DFT results

- KAu2SbS4 in I222: r²SCAN+rVV10 electron density of states mass 2.1 m_e, effective density of conduction states at 300 K 7.5e+19 per cm³, distance to the next conduction band 0.97 eV, hole mass 0.64 m_e, hole density of states mass 0.77 m_e, effective density of valence states at 300 K 1.7e+19 per cm³
- BaS2 in C2/c: r²SCAN+rVV10 field gradient Vzz (Ba) -2.25 ×10²¹ V/m², field gradient's asymmetry (Ba) 0.29, quadrupole coupling size (Ba) 12.8 MHz, highest NQR line (Ba) 6.51 MHz, field gradient Vzz (S) 26.8 ×10²¹ V/m², field gradient's asymmetry (S) 0.09